Simulation summary

DFT-r2SCAN run on monoclinic Na2Ag2NpS4 (space group C2/m, #12) finished: energy above the hull (EAH) = 41 meV per atom, cohesion energy = 3.84 eV/atom, mass density = 5.19 g/cm^3, SOC-corrected formation energy = -1.159 eV/atom
DFT-r2SCAN run on rhombohedral Rb3In3RuO8 (space group R-3m, #166) finished: energy above the hull (EAH) = 25 meV per atom, cohesion energy = 4.20 eV/atom, mass density = 5.76 g/cm^3
r2SCAN+U+rVV10 run on monoclinic Ba2CuCl6 (space group P21/c, #14) finished: energy above the hull (EAH) = 10 meV per atom, mass density = 3.74 g/cm^3
r2SCAN+rVV10 run on C2H8CaO6P2 (space group C2/c) finished: energy above the hull (EAH) = 22 meV per atom, cohesion energy = 4.61 eV/atom, mass density = 2.01 g/cm^3